{"formula": "Ti₄Ta₂C₅", "sg": "C2/m", "xc": "G₀W₀@r2SCAN", "hot-electron lifetime at 2 eV (G0W0) [fs]": 8.4, "mean free path for inelastic scattering of 2 eV electrons at the G0W0 level [nm]": 2.2, "mean free path for inelastic scattering of 5 eV electrons at the G0W0 level [nm]": 0.4, "hot-hole lifetime at 2 eV (G0W0) [fs]": 11.5, "G0W0 hole inelastic mean free path at 2 eV [nm]": 3.1}
{"formula": "tantalum disilicide (TaSi₂)", "sg": "Fddd", "xc": "G₀W₀@r2SCAN", "hot-electron lifetime at 2 eV (G0W0) [fs]": 14.4, "mean free path for inelastic scattering of 2 eV electrons at the G0W0 level [nm]": 8.4, "mean free path for inelastic scattering of 5 eV electrons at the G0W0 level [nm]": 1.7, "hot-hole lifetime at 2 eV (G0W0) [fs]": 16.2, "G0W0 hole inelastic mean free path at 2 eV [nm]": 7.8}
{"formula": "Y2InSn3", "sg": "Cmmm", "xc": "G₀W₀@r2SCAN", "hot-electron lifetime at 2 eV (G0W0) [fs]": 13.7, "mean free path for inelastic scattering of 2 eV electrons at the G0W0 level [nm]": 6.8, "mean free path for inelastic scattering of 5 eV electrons at the G0W0 level [nm]": 1.0, "hot-hole lifetime at 2 eV (G0W0) [fs]": 7.4, "G0W0 hole inelastic mean free path at 2 eV [nm]": 4.0}
{"formula": "Cu₄Au₅Al", "sg": "P4/m", "case": "start: r²SCAN", "xc": "G₀W₀@r2SCAN", "hot-electron lifetime at 2 eV (G0W0) [fs]": 15.2, "mean free path for inelastic scattering of 2 eV electrons at the G0W0 level [nm]": 17.7, "hot-hole lifetime at 2 eV (G0W0) [fs]": 19.7, "G0W0 hole inelastic mean free path at 2 eV [nm]": 2.3, "mean free path for inelastic scattering of 5 eV electrons at the G0W0 level [nm]": 3.8}
{"formula": "HgCd3", "sg": "Pm-3m", "xc": "G₀W₀@r2SCAN", "hot-electron lifetime at 2 eV (G0W0) [fs]": 13.6, "mean free path for inelastic scattering of 2 eV electrons at the G0W0 level [nm]": 22.6, "mean free path for inelastic scattering of 5 eV electrons at the G0W0 level [nm]": 4.7, "hot-hole lifetime at 2 eV (G0W0) [fs]": 9.9, "G0W0 hole inelastic mean free path at 2 eV [nm]": 13.4}
{"formula": "SbPo₂Te₂", "sg": "R3̄m", "case": "start: r²SCAN", "xc": "G₀W₀@r2SCAN", "hot-electron lifetime at 2 eV (G0W0) [fs]": 6.3, "mean free path for inelastic scattering of 2 eV electrons at the G0W0 level [nm]": 5.5, "hot-hole lifetime at 2 eV (G0W0) [fs]": 7.2, "G0W0 hole inelastic mean free path at 2 eV [nm]": 8.5, "mean free path for inelastic scattering of 5 eV electrons at the G0W0 level [nm]": 4.0}
{"formula": "MgCd", "sg": "Pm3̄m", "xc": "G₀W₀@r2SCAN", "hot-electron lifetime at 2 eV (G0W0) [fs]": 12.6, "mean free path for inelastic scattering of 2 eV electrons at the G0W0 level [nm]": 18.5, "mean free path for inelastic scattering of 5 eV electrons at the G0W0 level [nm]": 3.5, "hot-hole lifetime at 2 eV (G0W0) [fs]": 10.2, "G0W0 hole inelastic mean free path at 2 eV [nm]": 12.7}
{"formula": "tetragonal tungsten monoboride", "xc": "G₀W₀@r2SCAN", "hot-electron lifetime at 2 eV (G0W0) [fs]": 8.6, "mean free path for inelastic scattering of 2 eV electrons at the G0W0 level [nm]": 4.1, "mean free path for inelastic scattering of 5 eV electrons at the G0W0 level [nm]": 1.4, "hot-hole lifetime at 2 eV (G0W0) [fs]": 12.9, "G0W0 hole inelastic mean free path at 2 eV [nm]": 7.3}